First-principles data

r2SCAN+rVV10 gives LiBaP [P63/mmc] a vibrational entropy at 50 K of 12.6 J/(mol K), a vibrational entropy at 100 K of 34.2 J/(mol K), a vibrational entropy at 200 K of 70.8 J/(mol K), a vibrational entropy at 298 K of 96.9 J/(mol K), a vibrational entropy at 600 K of 146.4 J/(mol K) and a vibrational entropy at 1000 K of 184.2 J/(mol K).

r2SCAN+rVV10 predicts that C<sub>4</sub>H<sub>7</sub>ClN<sub>2</sub>Na<sub>2</sub>O<sub>4</sub>S [No. 74] has a vibrational entropy at 50 K of 32 J/(mol K), a vibrational entropy at 100 K of 97 J/(mol K), a vibrational entropy at 200 K of 216 J/(mol K), a vibrational entropy at 298 K of 313 J/(mol K), a vibrational entropy at 600 K of 540 J/(mol K) and a vibrational entropy at 1000 K of 746 J/(mol K).

r2SCAN+rVV10 gives Laves phase RbBi<sub>2</sub> a vibrational entropy at 50 K of 45.6 J/(mol K), a vibrational entropy at 100 K of 90.6 J/(mol K), a vibrational entropy at 200 K of 140.7 J/(mol K), a vibrational entropy at 298 K of 170.1 J/(mol K), a vibrational entropy at 600 K of 222.3 J/(mol K) and a vibrational entropy at 1000 K of 260.4 J/(mol K).

DFT (r2SCAN) gives Cu2 O2 Se2 Sr2 Zn1 [No. 139] a vibrational entropy at 50 K of 42.3 J/(mol K), a vibrational entropy at 100 K of 119.7 J/(mol K), a vibrational entropy at 200 K of 237.6 J/(mol K), a vibrational entropy at 298 K of 317.7 J/(mol K), a vibrational entropy at 600 K of 468.0 J/(mol K) and a vibrational entropy at 1000 K of 580.5 J/(mol K).